Simulation summary

1. orthorhombic AIS, indium 3d5/2 core state: HSE06 hybrid DFT binding energy below the valence band edge 441.30 eV
2. stibnite-type bismuth(III) sulfide, sulfur 2p3/2 core state: HSE06 hybrid DFT binding energy below the valence band edge 159.65 eV
3. rhombohedral barium zirconium borate (space group R-3, rhombohedral), boron 1s core state: HSE06 hybrid DFT binding energy below the valence band edge 188.11 eV
4. In7GaO12 (space group C2/c), In 3d core level, reference: indium, in space group 139: r2SCAN meta-GGA binding energy below the valence band edge 442.45 eV, ΔBE -1.45 eV, initial-state BE shift -3.14 eV, final-state screening contribution to the chemical shift 1.69 eV
5. orthorhombic RbFe2Te3 (space group Cmcm, orthorhombic), tellurium 3d core state, reference: NiTe2, in space group 164: r2SCAN meta-GGA binding energy below the valence band edge 572.00 eV, ΔBE -0.62 eV, initial-state BE shift -1.33 eV, final-state screening contribution to the chemical shift 0.71 eV
6. monoclinic VP2O7 (space group P21, monoclinic), vanadium 2p3/2 core state: r²SCAN+U binding energy below the valence band edge 516.34 eV
7. orthorhombic TlAgTeO3 (space group Iba2, orthorhombic), thallium 4f core state, reference: thallium, in space group 194: r2SCAN meta-GGA binding energy below the valence band edge 116.99 eV, ΔBE -0.81 eV, initial-state BE shift -2.11 eV, final-state screening contribution to the chemical shift 1.30 eV
8. tetragonal cadmium diarsenide (space group I4122, tetragonal), cadmium 3d core state, reference: cadmium, in space group 194: r2SCAN meta-GGA binding energy below the valence band edge 404.60 eV, ΔBE -0.60 eV, initial-state BE shift -1.10 eV, final-state screening contribution to the chemical shift 0.50 eV
9. cubic Cd8Te7Se (space group F-43m, cubic), tellurium 3d core state, reference: NiTe2, in space group 164: r2SCAN meta-GGA binding energy below the valence band edge 571.99 eV, ΔBE -0.63 eV, initial-state BE shift -1.55 eV, final-state screening contribution to the chemical shift 0.93 eV
10. sodalite-type tetracalcium trialuminate, aluminum 2p3/2 core state: HSE06 hybrid DFT binding energy below the valence band edge 70.08 eV
11. cubic Cd3ZnTe4 (space group P-43m, cubic), cadmium 3d5/2 core state: HSE06 hybrid DFT binding energy below the valence band edge 402.17 eV
12. tetragonal NaCaVF6 (space group P42nm, tetragonal), sodium 1s core state: r²SCAN+U binding energy below the valence band edge 1070.59 eV
13. orthorhombic iron disilicide, silicon 2p core state, reference: silicon, in space group 227: r2SCAN meta-GGA binding energy below the valence band edge 99.09 eV, ΔBE 0.30 eV, initial-state BE shift 0.32 eV, final-state screening contribution to the chemical shift -0.02 eV
14. monoclinic Sr3P2F (space group C2/c, monoclinic), strontium 3d core state, reference: strontium, in space group 225: r2SCAN meta-GGA binding energy below the valence band edge 132.98 eV, ΔBE -1.22 eV, initial-state BE shift -2.14 eV, final-state screening contribution to the chemical shift 0.93 eV
15. monoclinic SnTa2O6 (space group C2/c, monoclinic), tantalum 4f7/2 core state: HSE06 hybrid DFT binding energy below the valence band edge 24.38 eV
16. tetragonal CdZnTe2 (space group P-4m2, tetragonal), cadmium 3d core state, reference: cadmium, in space group 194: r2SCAN meta-GGA binding energy below the valence band edge 404.70 eV, ΔBE -0.50 eV, initial-state BE shift -1.27 eV, final-state screening contribution to the chemical shift 0.77 eV
17. tetragonal Li8N2Se (space group I41md, tetragonal), selenium 3d core state, reference: 2H-NbSe2, in space group 194: r2SCAN meta-GGA binding energy below the valence band edge 53.85 eV, ΔBE 0.75 eV, initial-state BE shift -0.23 eV, final-state screening contribution to the chemical shift 0.98 eV
18. chalcopyrite AGSe (space group I-42d, tetragonal), gallium 2p3/2 core state: HSE06 hybrid DFT binding energy below the valence band edge 1113.97 eV
19. trirutile-type magnesium bismuthate, bismuth 4f core state, reference: bismuth, in space group 166: r2SCAN meta-GGA binding energy below the valence band edge 156.40 eV, ΔBE -0.60 eV, initial-state BE shift -1.24 eV, final-state screening contribution to the chemical shift 0.65 eV
20. monoclinic Nb2P4O15 (space group P21, monoclinic), phosphorus 2p core state, reference: CoP, in space group 62: r2SCAN meta-GGA binding energy below the valence band edge 131.48 eV, ΔBE 1.98 eV, initial-state BE shift -0.78 eV, final-state screening contribution to the chemical shift 2.76 eV
21. pre-perovskite PTO (space group I4/m, tetragonal), titanium 2p core state, reference: titanium, in space group 194: r2SCAN meta-GGA binding energy below the valence band edge 455.24 eV, ΔBE 1.44 eV, initial-state BE shift -0.41 eV, final-state screening contribution to the chemical shift 1.86 eV
22. CaSn2O3 (space group Pnma), Ca 2p3/2 core level: HSE06 hybrid DFT binding energy below the valence band edge 344.21 eV
23. cubic Pb7SnTe8 (space group Fm-3m, cubic), tellurium 3d5/2 core state: HSE06 hybrid DFT binding energy below the valence band edge 569.22 eV
24. γ-TeO2 (space group P212121), Te 3d5/2 core level: HSE06 hybrid DFT binding energy below the valence band edge 570.94 eV
25. monoclinic Ag2In2SeS3 (space group C2, monoclinic), indium 3d core state, reference: indium, in space group 139: r2SCAN meta-GGA binding energy below the valence band edge 444.32 eV, ΔBE 0.42 eV, initial-state BE shift -0.43 eV, final-state screening contribution to the chemical shift 0.85 eV
26. ilmenite-type zinc metastannate, zinc 2p3/2 core state: HSE06 hybrid DFT binding energy below the valence band edge 1016.00 eV
27. monoclinic strontium metaniobate (space group C2/m, monoclinic), niobium 3d5/2 core state: HSE06 hybrid DFT binding energy below the valence band edge 202.66 eV
28. α-PbO (space group P4/nmm), O 1s core level, reference: IrO2, in space group 136: r2SCAN meta-GGA binding energy below the valence band edge 528.33 eV, ΔBE -1.67 eV, initial-state BE shift -2.26 eV, final-state screening contribution to the chemical shift 0.59 eV
29. orthorhombic La2TiO5, oxygen 1s core state: HSE06 hybrid DFT binding energy below the valence band edge 526.20 eV
30. triclinic BaMn2(P2O7)2 (space group P-1, triclinic), oxygen 1s core state, reference: IrO2, in space group 136: r2SCAN meta-GGA binding energy below the valence band edge 530.39 eV, ΔBE 0.39 eV, initial-state BE shift -2.09 eV, final-state screening contribution to the chemical shift 2.48 eV
31. trigonal BaPdCr2O8 (space group P-3, trigonal), barium 3d5/2 core state: HSE06 hybrid DFT binding energy below the valence band edge 774.56 eV
32. hexagonal zinc telluride (space group P6422, hexagonal), tellurium 3d5/2 core state: HSE06 hybrid DFT binding energy below the valence band edge 569.35 eV